First-principles data

| Crystal | Space group | Case | Method | Remark | Result |
|---|---|---|---|---|---|
| Cd$_4$BeS$_5$ | I-4, no. 82 | In at the Cd position (InCd) | r2SCAN with HSE06 band edges | further charges may be stable | number of unpaired electrons in the +1 charge state 0.00; number of unpaired electrons in the 0 charge state 1 |
| La$_7$Mg | Fm-3m, no. 225 | - | r2SCAN meta-GGA | - | ratio of absorption cross-section to particle volume for a small sphere suspended in water at wavelengths of 400 to 700 nm 13 μm²/μm³; ratio of absorption cross-section to particle volume for a small sphere suspended in water at wavelengths of 700 to 1350 nm 2.8 μm²/μm³ |
| LaIr$_2$P$_2$ | I4/mmm, no. 139 | - | r2SCAN meta-GGA | - | PDOS(E$_F$) of lanthanum 5d orbitals per eV per atom of La 0.33; PDOS(E$_F$) of lanthanum 4f orbitals per eV per atom of La 0.089; PDOS(E$_F$) of iridium 5d orbitals per eV per atom of Ir 0.35; PDOS(E$_F$) of phosphorus 3p orbitals per eV per atom of P 0.19 |
| Sc$_6$S$_5$ | C2/m, no. 12 | - | r2SCAN meta-GGA | - | intraband plasma frequency Ω$_p$ 2.4 eV; root mean square electron velocity on the Fermi surface 0.30 ×10⁶ m/s; density of states at the Fermi level for both spins 0.47 per eV per atom; λ 0.36; λ$_{tr}$ 0.37; median phonon energy weighted by α_tr²F(ω)/ω 21 meV |
| Ca$_3$Pt$_8$As | R3m, no. 160 | - | r2SCAN meta-GGA | - | volume 18.9 A^3/atom |
| Cr$_2$GeO$_5$ | P2$_1$/c, no. 14 | - | r2SCAN+U | - | volume 10.6 A^3/atom |
| Rh$_2$In$_2$Sn | P-3m1, no. 164 | - | r2SCAN meta-GGA | - | length of lattice vector a 4.458 Å; unit-cell edge length c 5.556 Å; ρ 9.625 g/cc; mean NN distance 2.719 Å; separation of the closest pair of atoms 2.695 Å |
| HfZr$_2$S$_6$ | R-3, no. 148 | - | DD-r2SCANH | - | calculated minimum direct band gap 2.489 eV |